Calculated properties

Br6 Cr1 Sc1 (P3̄1c)
functional: r2SCAN+U+rVV10
magnetic moment: 0.00 μB per formula unit

Br6 Cs2 Hf1 V1 (P3̄m1)
functional: DFT-r2SCAN
remark: another spin order may be lower
magnetic moment: 1.0 μB per formula unit

Nb2 O8 Ti1 Zn1 (P2)
functional: r2SCAN+rVV10
magnetic moment: 0.00 μB per formula unit

MnFe5Ni6 (P4/mmm)
functional: DFT-PBEsol
remark: another spin order may be lower
magnetic moment: 17.44 μB per formula unit

Al1 Ga2 O12 V3 (P1̄)
functional: DFT-r2SCAN
magnetic moment: 0.00 μB per formula unit

K2AlCl4F (P4/mmm)
functional: r2SCAN+rVV10
magnetic moment: 0.00 μB per formula unit

Au2TiIn (Fm-3m)
functional: DFT-PBE
magnetic moment: 0.00 μB per formula unit

Gd2HfN2S2 (I4/mmm)
functional: PBEsol+SOC
remark: another spin order may be lower
magnetic moment: 13.91 μB per formula unit

S1 Se1 Sn2 (P2₁/c)
functional: r2SCAN+rVV10
magnetic moment: 0.00 μB per formula unit

FeRh3Al2 (P4/mmm)
functional: vdW-DF-cx+SOC
magnetic moment: 4.05 μB per formula unit

Ag3 Cl8 Cu1 Na3 (C2/m)
functional: DFT-r2SCAN
magnetic moment: 0.00 μB per formula unit

B1 O4 W1 (I4₁/amd)
functional: r2SCAN+U
magnetic moment: 0.00 μB per formula unit

Bi10 Hg4 Pd4 Pt9 (P1̄)
functional: r2SCAN+rVV10
magnetic moment: 0.00 μB per formula unit

B20 CrGe (P213)
functional: DFT-PBEsol
magnetic moment: 0.73 μB per formula unit

Ho5 Sb3 (P6₃/mcm)
functional: DFT-r2SCAN
remark: 4f moments left out; the magnetic order is undecided
magnetic moment: 0.86 μB per formula unit

Eu4HgSnS6 (P-3m1)
functional: DFT-PBE
remark: another spin order may be lower
magnetic moment: 27.94 μB per formula unit